We ran DFT-r2SCAN on the (211) surface of cubic ZrO2 (Fm-3m) (ending in half a plane of ZrO2 over ZrO2) and found that its computed band gap energy at the crystal face is 3.72 eV.